With PBE, we obtain for GdNiAs (P6_3/mmc) a D_calc of 8.56 g/cm3, an E_compound − E_competing phases of -22 meV/atom, an energy of cohesion of 4.87 eV atom⁻¹ and a DOS at EF of 0.37 per eV per atom. With PBEsol, we obtain for RbCaSb (P4/nmm) a D_calc of 3.440 g/cm3, an average nearest-neighbor distance ⟨dNN⟩ of 3.320 Å, a unit-cell parameter a of 5.332 Å, a length of lattice vector c of 8.398 Å and an average of the 4 shortest interatomic distances from the Sb site of 3.139 Å. Calculations on TlPbTe2Cl2 (P4mm) with optB86b-vdW yield a D_calc of 6.78 g/cm3 and a DOS at EF of 0.18 per eV per atom. With r2SCAN, we obtain for Bi2(CN2)3 (R-3c) a D_calc of 4.48 g/cm3, an E_compound − E_competing phases of 242 meV/atom and an energy of cohesion of 4.86 eV atom⁻¹. Calculations on CeReN3 (Pm-3m) with r2SCAN yield a D_calc of 10.15 g/cm3, an energy of cohesion of 6.08 eV atom⁻¹ and a DOS at EF of 0.623 per eV per atom. With r2SCAN, we obtain for Li2ZnTiO4 (P2_1) a D_calc of 3.53 g/cm3, an E_compound − E_competing phases of 33 meV/atom and an energy of cohesion of 5.11 eV atom⁻¹. With r2SCAN, we obtain for CaRu2Ga2 (I4/mmm) a D_calc of 7.01 g/cm3, an energy of cohesion of 4.37 eV atom⁻¹ and a DOS at EF of 0.58 per eV per atom. Calculations on MnMo2O4 (Cmcm) with r2SCAN+U yield a D_calc of 6.48 g/cm3 and an E_compound − E_competing phases of 72 meV/atom. With PBE, we obtain for K2Be3SiAs4 (C222) a D_calc of 3.45 g/cm3, an E_compound − E_competing phases of -20 meV/atom and an energy of cohesion of 3.28 eV atom⁻¹. Calculations on HgSn5 (P6/mmm) with r2SCAN yield a D_calc of 8.17 g/cm3, an E_compound − E_competing phases of 194 meV/atom, an energy of cohesion of 2.60 eV atom⁻¹ and a DOS at EF of 0.42 per eV per atom. Calculations on Ba5O4(O2) (I4mm) with r2SCAN yield a D_calc of 5.76 g/cm3, an E_compound − E_competing phases of 16 meV/atom and an energy of cohesion of 5.04 eV atom⁻¹. Calculations on Li3VO4 (Pmn21) with r2SCAN+rVV10 yield a D_calc of 2.73 g/cm3, an E_compound − E_competing phases of -151 meV/atom and an energy of cohesion of 5.22 eV atom⁻¹. With r2SCAN+rVV10, we obtain for Ga2AlAsSe3 (Cm) a D_calc of 4.71 g/cm3, an E_compound − E_competing phases of 28 meV/atom and an energy of cohesion of 3.70 eV atom⁻¹. With r2SCAN, we obtain for Sc2Ir2In (P4/mbm) a D_calc of 10.66 g/cm3, an E_compound − E_competing phases of 135 meV/atom, an energy of cohesion of 5.72 eV atom⁻¹ and a DOS at EF of 0.89 per eV per atom. With r2SCAN, we obtain for Sb2O2BrCl (P-1) a D_calc of 4.46 g/cm3, an E_compound − E_competing phases of 11 meV/atom and an energy of cohesion of 3.43 eV atom⁻¹. Calculations on CaHg2Cl6 (Pnnm) with r2SCAN+rVV10 yield a D_calc of 4.63 g/cm3 and an energy of cohesion of 2.74 eV atom⁻¹.